Calculated properties

rhombohedral Fe4MnSi2V (R-3m) by r2SCAN -> magnetisation μ0M in r2SCAN 0.54 T